Computed values

Ag₃Sb (space group Pmmn), biaxially strained by +1.5% in the (010) plane; PET-OMat-S (machine-learned potential); lowest optical phonon at the zone centre (negative if imaginary) 18.66 cm⁻¹
ordered InP₀.₅As₀.₅ (space group P3m1); DFT-r2SCAN; lowest optical phonon at the zone centre (negative if imaginary) 38.41 cm⁻¹
MgSc₂Ni (space group P4/mmm); DFT-PBEsol; lowest optical phonon at the zone centre (negative if imaginary) 135.9 cm⁻¹
Rh₂Ni₃ (space group Immm), under biaxial strain of -1.5% in the (100) plane, other dimensions fixed; DFT-r2SCAN; lowest optical phonon at the zone centre (negative if imaginary) 111.0 cm⁻¹
copper metasilicate (space group Pmma), biaxially strained by +0.5% in the (001) plane; rVV10 (remark: not the ground state); lowest optical phonon at the zone centre (negative if imaginary) 47.45 cm⁻¹
Ta₂MoN₃ (space group R32), +1% uniaxial strain parallel to [0001]; DFT-r2SCAN; lowest optical phonon at the zone centre (negative if imaginary) 193.4 cm⁻¹
Rh₃P₃I₅Cl (space group P31m); r2SCAN+D3(BJ); lowest optical phonon at the zone centre (negative if imaginary) 43.41 cm⁻¹
Al6P2AsSb3 (space group P3m1); r2SCAN+D3(BJ); lowest optical phonon at the zone centre (negative if imaginary) 37.78 cm⁻¹
CdZn5S4Se2 (space group P3m1), on the lattice of MgZn5S4Se2; DFT-r2SCAN; lowest optical phonon at the zone centre (negative if imaginary) 28.31 cm⁻¹; mean electronic relative permittivity 5.806; long-wavelength refractive index (mean over directions) 2.410
MoVSe4 (space group P-6m2); r2SCAN+D3(BJ); lowest optical phonon at the zone centre (negative if imaginary) 25.20 cm⁻¹
InAl3AsP3 (space group R3m); DFT-r2SCAN; lowest optical phonon at the zone centre (negative if imaginary) 58.58 cm⁻¹; mean lattice thermal conductivity at 300 K 33.64 W/(m K); lattice thermal conductivity across the c axis at 300 K 41.99 W/(m K); mean lattice thermal conductivity at 300 K with a single isotope of each element 33.70 W/(m K)
GaAl2N3 (space group I4/mmm), at 10 GPa; PET-MAD-S 1.6 (machine-learned potential); lowest optical phonon at the zone centre (negative if imaginary) 214.8 cm⁻¹; mean lattice thermal conductivity at 300 K 31.07 W/(m K); lattice thermal conductivity across the c axis at 300 K 33.87 W/(m K); lattice thermal conductivity along the c axis at 300 K 25.45 W/(m K); mean lattice thermal conductivity at 300 K with a single isotope of each element 31.35 W/(m K)